{"compound": "CaSc2S4", "space_group": "Fd-3m", "method": "r²SCAN shifted to the HSE06 gap", "onset of direct absorption at 10 per μm [eV]": 3.67, "direct absorption at 589 nm [per μm]": 0.00, "efficiency of an ideal solar cell 0.5 μm thick by direct absorption [%]": 2.7}
{"compound": "TlAlPo2", "space_group": "I4/mcm", "method": "r²SCAN+rVV10", "electron mass (in the ab plane) [m_e]": 0.29, "electron mass (along c) [m_e]": 0.44}
{"compound": "La3InTe6", "space_group": "Pnnm", "method": "r2SCAN meta-GGA", "volume [Å³/atom]": 33.7}
{"compound": "hafnium niobium bismuth phosphide (Hf3NbBi2P2)", "space_group": "P3m1", "system": "constrained to the Hf3ZrBi2P2 lattice", "method": "r2SCAN meta-GGA", "mean distance to the nearest neighbour [Å]": 2.673, "mean distance from the Nb site to its 3 nearest neighbours [Å]": 2.517}